{"compound": "BaZrO3", "space_group": "R-3, rhombohedral", "method": "DFT (r2SCAN)", "unit cell volume (hexagonal axes) [Å³]": 491.6, "number of formula units Z": 6}
{"compound": "NiRuSb6", "space_group": "C2/m", "method": "DFT (r2SCAN)", "unit cell volume [Å³]": 786.2, "number of formula units Z": 4}
{"compound": "LaTlSeTe", "space_group": "R3m, rhombohedral", "method": "DFT-PBEsol", "unit cell volume (hexagonal axes, 12 atoms) [Å³]": 400.4}
{"compound": "Bi4Te4SeS", "space_group": "P2/m", "method": "optB86b-vdW", "unit cell volume [Å³]": 321.3, "number of formula units Z": 1, "volume per atom [Å³]": 32.13}
{"compound": "FeNi2Sn3", "space_group": "Cmmm, orthorhombic", "method": "DFT-PBEsol", "unit cell volume [Å³]": 200.3, "number of formula units Z": 2}
{"compound": "KHS", "space_group": "R3m", "method": "DFT (r2SCAN)", "unit cell volume (hexagonal axes) [Å³]": 208.0, "number of formula units Z": 3}
{"compound": "Ga3As2Sb", "space_group": "Imm2, orthorhombic", "method": "DFT-PBE", "unit cell volume (Z = 2) [Å³]": 308.8}
{"compound": "defect chalcopyrite MnGa2S4", "method": "r²SCAN+rVV10", "unit cell volume (Z = 2) [Å³]": 300.0}
{"compound": "Zr2Ni4ZnAl", "space_group": "P-3m1, trigonal", "method": "r²SCAN-L", "unit cell volume (8 atoms) [Å³]": 116.2}
{"compound": "MgP2", "space_group": "I4122, tetragonal", "method": "DFT-PBEsol", "unit cell volume (Z = 4) [Å³]": 253.7, "volume per atom [Å³]": 21.14}
{"compound": "BaZrPt", "space_group": "P4/nmm, tetragonal", "method": "hybrid DFT (HSE06)", "unit cell volume (Z = 2) [Å³]": 174.1}
{"compound": "ordered In0.5Ga0.25Al0.25Sb", "space_group": "Pm, monoclinic", "method": "PET-OMAD-S (machine-learned potential)", "unit cell volume [Å³]": 252.6, "number of atoms in the cell": 8}